1. CuIr2Ti3 in Cmmm, no. 65: r²SCAN copper electric field gradient (Vzz) -3.87 ×10²¹ V/m², quadrupole asymmetry parameter for copper 0.19, modulus of the copper nuclear quadrupole coupling e²Qq/h 20.6 MHz, Cu NQR frequency ν_NQR (highest line) 10.4 MHz